Simulation summary

According to HSE, Sn<sub>2</sub>MnSr<sub>2</sub>O<sub>8</sub> (space group C2/m) has an electronic permittivity of 3.79, a refractive index of 1.95, a birefringence of 0.227, a reflectance below the gap of 0.103 and an electronic polarisability of 20.9 Å³ per formula unit.

According to HSE, PtNi<sub>2</sub>F<sub>8</sub> (space group C2/m) has an electronic permittivity of 2.80, a refractive index of 1.67, a birefringence of 0.104, a reflectance below the gap of 0.063 and an electronic polarisability of 11.6 Å³ per formula unit.

According to HSE06+D3, ZrO2 (space group P42/nmc) has an electronic permittivity of 4.77. Measurements on it find an electronic permittivity of 4.9 (tetragonal, average over directions).

According to HSE, Sr<sub>4</sub>Te<sub>3</sub>Se (space group P2/c) has an electronic permittivity of 5.15, a refractive index of 2.27, a birefringence of 0.002, a reflectance below the gap of 0.151 and an electronic polarisability of 39.2 Å³ per formula unit.

At the HSE level, RhAsO<sub>4</sub> (space group I4<sub>1</sub>md) shows an electronic permittivity of 5.80, a refractive index of 2.41, a birefringence of 0.285, a reflectance below the gap of 0.171 and an electronic polarisability of 8.81 Å³ per formula unit.

At the r2SCAN and r2SCAN+rVV10 level, Sn<sub>3</sub>SrS<sub>4</sub> (space group Pm) shows an electronic permittivity of 11.0, an ionic permittivity of 18.9, a refractive index of 3.31, a birefringence of 0.387, a reflectance below the gap of 0.287 and an electronic polarisability of 36.5 Å³ per formula unit.

According to r2SCAN+U and HSE06, MnIn2F8 (space group C2/m) has an electronic permittivity of 2.29, an ionic permittivity of 5.15, a refractive index of 1.51, a birefringence of 0.058, a reflectance below the gap of 0.042 and an electronic polarisability of 10.6 Å³ per formula unit.

At the r2SCAN and r2SCAN+rVV10 level, SnS<sub>2</sub> (space group R-3m) shows an electronic permittivity of 6.39, an ionic permittivity of 6.22, a refractive index of 2.53, a birefringence of 0.538, a reflectance below the gap of 0.187 and an electronic polarisability of 10.7 Å³ per formula unit. Measurements on SnS2 (CdI2 type, P-3m1) find a size of the birefringence of 0.69 (single crystal, at 690 nm). Measurements on SnS2 (P-3m1) find an electronic permittivity of 5.7 (along c, infrared reflectivity) and a refractive index of 2.85 (at 589 nm, middle principal value).

At the r²SCAN level, Sr2AlSbO6 (space group Fm-3m) (remark: has imaginary modes) shows an electronic permittivity of 3.64, a refractive index of 1.91, a birefringence of 0.000, a reflectance below the gap of 0.098, an electronic polarisability of 13.1 Å³ per formula unit and a highest polar longitudinal frequency of 792 cm-1.

According to HSE, ZnGd<sub>2</sub>BaO<sub>5</sub> (space group Pnma) has an electronic permittivity of 4.10, a refractive index of 2.03, a birefringence of 0.022, a reflectance below the gap of 0.115 and an electronic polarisability of 15.6 Å³ per formula unit.

According to r²SCAN, Ag<sub>2</sub>CaGeS<sub>4</sub> (space group I222) has an electronic permittivity of 6.27, an ionic permittivity of 8.79, a refractive index of 2.50, a birefringence of 0.268, a reflectance below the gap of 0.184 and an electronic polarisability of 26.7 Å³ per formula unit.

According to HSE, GdKS<sub>2</sub> (space group R-3m) has an electronic permittivity of 4.40, a refractive index of 2.10, a birefringence of 0.247, a reflectance below the gap of 0.125 and an electronic polarisability of 13.2 Å³ per formula unit.